Computed values

Calculations on Hf6Ge7Se7 (Cmc21) with r2SCAN+rVV10 yield a total spin moment of 0.00 μB/formula unit.
With DFT-PBEsol, we obtain for monoclinic La3CoGe3 (C2/m, No. 12) a total spin moment of 0.00 μB/formula unit.